Simulation summary

According to r2SCAN meta-GGA, the (010) facet of NiAuF (Cmc21) (terminated by a half layer of Ni, with F beneath) has a work function of 6.46 eV. According to r2SCAN+rVV10, the (100) facet of Ti2Co2Pd (P4/mbm) (13.5 Å thin film) has a work function of 4.06 eV. According to r2SCAN meta-GGA, the (001) surface of β-SrSi2 (I41/amd) (ending in Si over Sr) has a work function of 4.53 eV. At the r2SCAN+rVV10 level, the (100) surface of CoPtTe4 (P2/m) (ending in 2 Te over CoPt) shows a work function of 5.01 eV. At the MS-PBEl level, the (110) facet of Ag4Sn (I4/m) (4.6 Å thin film) shows a work function of 3.86 eV. At the r2SCAN meta-GGA level, the (01-12) facet of Mg2PbN (R-3m) shows a work function of 4.00 eV. According to r2SCAN meta-GGA, a film with its surfaces parallel to the (100) planes of BaAg2GaGe (roughly 9 angstroms thick, using the ordered phase's crystallographic axes) has a work function of 3.60 eV. According to r2SCAN meta-GGA, the (20-1) surface of Ce6Fe2Ga (C2/m) has a work function of 2.69 eV. At the r2SCAN meta-GGA level, the (10-12) facet of GaTi3N2 (P63/mmc) shows a work function of 3.44 eV. According to r2SCAN meta-GGA, the (101) facet of K2NiF4-type Sr2MoO4 (Sr-terminated, with O beneath) has a work function of 2.62 eV. According to r2SCAN meta-GGA, the (111) surface of Co2HfGa (Fm-3m) (ending in half a plane of Co over Ga) has a work function of 4.18 eV. At the r2SCAN meta-GGA level, the (10-10) surface of hP12-WB2 (P63/mmc) (ending in half a plane of B over W2B3) shows a work function of 4.86 eV.